DFT results

At the HSE06+D3 level, CaBi2 (Cmcm) shows a unit cell volume (12 atoms) of 341.9 Å³. At the r²SCAN level, SrO (Pm-3m) shows a cell volume V (2 atoms) of 29.88 Å³.